First-principles data

| compound | symmetry | system | method | paramagnetic DFT+DMFT gap [eV] | largest persistent on-site moment along one axis in the paramagnetic DMFT solution [μ_B] | max. local √⟨m_z²⟩ (DMFT) [μ_B] |
|---|---|---|---|---|---|---|
| cubic Cr1 Mn1 O6 Sr2 | Fm3̄m, #225 | double counting: following, kelvin: 600 | PBEsol+DMFT at 600 K, paramagnetic | 0.0 | 2.8 | 3.06 |